We ran r2SCAN+rVV10 on Gd$_{3}$CI$_{3}$ (No. 11) and found that its Pugh's ductility index (B/G) is 1.39, its P-wave velocity V$_{P}$ is 3.15 km s⁻¹, its sound velocity v$_{T}$ (shear mode) is 1.91 km s⁻¹, its v$_{m}$ is 2.11 km s⁻¹, its Debye temperature is 205 K and its κ$_{ph}$,min is 0.41 W/m·K.
When CaBi3O6 (R-3) is calculated with r2SCAN meta-GGA (remark: metallic, and in good metals electrons carry most of the heat), the Pugh's ductility index (B/G) is 2.52, the P-wave velocity V$_{P}$ is 4.05 km s⁻¹, the sound velocity v$_{T}$ (shear mode) is 2.06 km s⁻¹, the v$_{m}$ is 2.31 km s⁻¹, the Debye temperature is 273 K and the κ$_{ph}$,min is 0.71 W/m·K.
When Zn$_{2}$Pt$_{2}$Ca (No. 139) is calculated with r2SCAN meta-GGA (remark: metallic, and in good metals electrons carry most of the heat), the Pugh's ductility index (B/G) is 2.92, the P-wave velocity V$_{P}$ is 3.95 km s⁻¹, the sound velocity v$_{T}$ (shear mode) is 1.92 km s⁻¹, the v$_{m}$ is 2.15 km s⁻¹, the Debye temperature is 243 K and the κ$_{ph}$,min is 0.62 W/m·K.
We ran r2SCAN meta-GGA on IrRh$_{2}$Ni$_{5}$ (No. 139) (remark: metallic, and in good metals electrons carry most of the heat) and found that its Pugh's ductility index (B/G) is 2.14, its P-wave velocity V$_{P}$ is 5.62 km s⁻¹, its sound velocity v$_{T}$ (shear mode) is 3.02 km s⁻¹, its v$_{m}$ is 3.37 km s⁻¹, its Debye temperature is 437 K and its κ$_{ph}$,min is 1.2 W/m·K.
When MnCrV$_{6}$ (No. 38) is calculated with r2SCAN meta-GGA (remark: metallic, and in good metals electrons carry most of the heat), the Pugh's ductility index (B/G) is 1.73, the P-wave velocity V$_{P}$ is 5.10 km s⁻¹, the sound velocity v$_{T}$ (shear mode) is 2.91 km s⁻¹, the v$_{m}$ is 3.24 km s⁻¹, the Debye temperature is 410 K and the κ$_{ph}$,min is 1.1 W/m·K.
When Sn$_{4}$Cu$_{4}$Hf$_{3}$ (No. 121) is calculated with r2SCAN meta-GGA (remark: metallic, and in good metals electrons carry most of the heat), the Pugh's ductility index (B/G) is 1.76, the P-wave velocity V$_{P}$ is 4.46 km s⁻¹, the sound velocity v$_{T}$ (shear mode) is 2.54 km s⁻¹, the v$_{m}$ is 2.82 km s⁻¹, the Debye temperature is 305 K and the κ$_{ph}$,min is 0.70 W/m·K.
We ran r2SCAN meta-GGA on Au$_{2}$AgPtLa$_{4}$ (No. 166) (remark: metallic, and in good metals electrons carry most of the heat) and found that its Pugh's ductility index (B/G) is 5.78, its P-wave velocity V$_{P}$ is 2.98 km s⁻¹, its sound velocity v$_{T}$ (shear mode) is 1.12 km s⁻¹, its v$_{m}$ is 1.27 km s⁻¹, its Debye temperature is 127 K and its κ$_{ph}$,min is 0.33 W/m·K.
When PdMnSc$_{2}$ (No. 123) is calculated with r2SCAN meta-GGA (remark: metallic, and in good metals electrons carry most of the heat), the Pugh's ductility index (B/G) is 2.29, the P-wave velocity V$_{P}$ is 4.86 km s⁻¹, the sound velocity v$_{T}$ (shear mode) is 2.55 km s⁻¹, the v$_{m}$ is 2.86 km s⁻¹, the Debye temperature is 322 K and the κ$_{ph}$,min is 0.79 W/m·K.
We ran r2SCAN meta-GGA on La2Pd4GaSi3 (P-4m2) (remark: metallic, and in good metals electrons carry most of the heat) and found that its Pugh's ductility index (B/G) is 2.89, its P-wave velocity V$_{P}$ is 4.88 km s⁻¹, its sound velocity v$_{T}$ (shear mode) is 2.38 km s⁻¹, its v$_{m}$ is 2.67 km s⁻¹, its Debye temperature is 300 K and its κ$_{ph}$,min is 0.76 W/m·K.
We ran r2SCAN meta-GGA on CuRu$_{2}$MgY$_{4}$ (No. 166) (remark: metallic, and in good metals electrons carry most of the heat) and found that its Pugh's ductility index (B/G) is 2.84, its P-wave velocity V$_{P}$ is 4.48 km s⁻¹, its sound velocity v$_{T}$ (shear mode) is 2.19 km s⁻¹, its v$_{m}$ is 2.46 km s⁻¹, its Debye temperature is 265 K and its κ$_{ph}$,min is 0.64 W/m·K.
When HKO8P2Zn2 (P-1) is calculated with r2SCAN meta-GGA, the Pugh's ductility index (B/G) is 2.62, the P-wave velocity V$_{P}$ is 4.74 km s⁻¹, the sound velocity v$_{T}$ (shear mode) is 2.38 km s⁻¹, the v$_{m}$ is 2.67 km s⁻¹, the Debye temperature is 328 K and the κ$_{ph}$,min is 0.90 W/m·K.
We ran r2SCAN meta-GGA on Al$_{4}$CuPtBa$_{2}$ (No. 38) (remark: metallic, and in good metals electrons carry most of the heat) and found that its Pugh's ductility index (B/G) is 1.71, its P-wave velocity V$_{P}$ is 4.21 km s⁻¹, its sound velocity v$_{T}$ (shear mode) is 2.41 km s⁻¹, its v$_{m}$ is 2.68 km s⁻¹, its Debye temperature is 276 K and its κ$_{ph}$,min is 0.60 W/m·K.
We ran r2SCAN+U on CrK$_{2}$OF$_{5}$ (No. 63) and found that its Pugh's ductility index (B/G) is 2.24, its P-wave velocity V$_{P}$ is 3.51 km s⁻¹, its sound velocity v$_{T}$ (shear mode) is 1.86 km s⁻¹, its v$_{m}$ is 2.08 km s⁻¹, its Debye temperature is 251 K and its κ$_{ph}$,min is 0.66 W/m·K.
When TaCaSbO$_{6}$ (No. 163) is calculated with r2SCAN meta-GGA, the Pugh's ductility index (B/G) is 2.05, the P-wave velocity V$_{P}$ is 5.47 km s⁻¹, the sound velocity v$_{T}$ (shear mode) is 2.97 km s⁻¹, the v$_{m}$ is 3.32 km s⁻¹, the Debye temperature is 416 K and the κ$_{ph}$,min is 1.1 W/m·K.
When YHfAu6 (Pmm2) is calculated with r2SCAN meta-GGA (remark: metallic, and in good metals electrons carry most of the heat), the Pugh's ductility index (B/G) is 3.32, the P-wave velocity V$_{P}$ is 3.47 km s⁻¹, the sound velocity v$_{T}$ (shear mode) is 1.61 km s⁻¹, the v$_{m}$ is 1.81 km s⁻¹, the Debye temperature is 203 K and the κ$_{ph}$,min is 0.53 W/m·K.
We ran r2SCAN+rVV10 on C9H16O5Si2 (C2/c) and found that its Pugh's ductility index (B/G) is 1.66, its P-wave velocity V$_{P}$ is 3.74 km s⁻¹, its sound velocity v$_{T}$ (shear mode) is 2.16 km s⁻¹, its v$_{m}$ is 2.40 km s⁻¹, its Debye temperature is 350 K and its κ$_{ph}$,min is 1.1 W/m·K.
When ZnPd$_{6}$As (No. 123) is calculated with r2SCAN meta-GGA (remark: metallic, and in good metals electrons carry most of the heat), the Pugh's ductility index (B/G) is 4.20, the P-wave velocity V$_{P}$ is 4.54 km s⁻¹, the sound velocity v$_{T}$ (shear mode) is 1.93 km s⁻¹, the v$_{m}$ is 2.18 km s⁻¹, the Debye temperature is 265 K and the κ$_{ph}$,min is 0.78 W/m·K.
When Zn$_{7}$Ni$_{5}$La (No. 44) is calculated with r2SCAN meta-GGA (remark: metallic, and in good metals electrons carry most of the heat), the Pugh's ductility index (B/G) is 2.79, the P-wave velocity V$_{P}$ is 4.73 km s⁻¹, the sound velocity v$_{T}$ (shear mode) is 2.33 km s⁻¹, the v$_{m}$ is 2.61 km s⁻¹, the Debye temperature is 324 K and the κ$_{ph}$,min is 0.90 W/m·K.
We ran r2SCAN meta-GGA on Zn$_{2}$La$_{2}$SbAsO$_{2}$ (No. 99) and found that its Pugh's ductility index (B/G) is 1.94, its P-wave velocity V$_{P}$ is 4.26 km s⁻¹, its sound velocity v$_{T}$ (shear mode) is 2.36 km s⁻¹, its v$_{m}$ is 2.63 km s⁻¹, its Debye temperature is 287 K and its κ$_{ph}$,min is 0.67 W/m·K.
We ran r2SCAN meta-GGA on Ca8AgZn2 (C2/m) and found that its Pugh's ductility index (B/G) is 2.17, its P-wave velocity V$_{P}$ is 3.86 km s⁻¹, its sound velocity v$_{T}$ (shear mode) is 2.06 km s⁻¹, its v$_{m}$ is 2.30 km s⁻¹, its Debye temperature is 216 K and its κ$_{ph}$,min is 0.44 W/m·K.
We ran r2SCAN meta-GGA on Al$_{2}$Ti$_{5}$C$_{2}$N (No. 166) (remark: metallic, and in good metals electrons carry most of the heat) and found that its Pugh's ductility index (B/G) is 1.26, its P-wave velocity V$_{P}$ is 8.95 km s⁻¹, its sound velocity v$_{T}$ (shear mode) is 5.56 km s⁻¹, its v$_{m}$ is 6.13 km s⁻¹, its Debye temperature is 779 K and its κ$_{ph}$,min is 2.0 W/m·K.
When ZnPd$_{4}$Sc$_{2}$Y (No. 166) is calculated with r2SCAN meta-GGA (remark: metallic, and in good metals electrons carry most of the heat), the Pugh's ductility index (B/G) is 4.15, the P-wave velocity V$_{P}$ is 4.03 km s⁻¹, the sound velocity v$_{T}$ (shear mode) is 1.72 km s⁻¹, the v$_{m}$ is 1.94 km s⁻¹, the Debye temperature is 221 K and the κ$_{ph}$,min is 0.61 W/m·K.
When Sr2MnRh4As3 (P-4m2) is calculated with r2SCAN meta-GGA (remark: metallic, and in good metals electrons carry most of the heat), the Pugh's ductility index (B/G) is 2.57, the P-wave velocity V$_{P}$ is 4.84 km s⁻¹, the sound velocity v$_{T}$ (shear mode) is 2.45 km s⁻¹, the v$_{m}$ is 2.75 km s⁻¹, the Debye temperature is 309 K and the κ$_{ph}$,min is 0.77 W/m·K.
When Mo$_{2}$Na$_{2}$O$_{7}$ (No. 64) is calculated with r2SCAN meta-GGA, the Pugh's ductility index (B/G) is 1.90, the P-wave velocity V$_{P}$ is 4.82 km s⁻¹, the sound velocity v$_{T}$ (shear mode) is 2.68 km s⁻¹, the v$_{m}$ is 2.99 km s⁻¹, the Debye temperature is 367 K and the κ$_{ph}$,min is 0.96 W/m·K.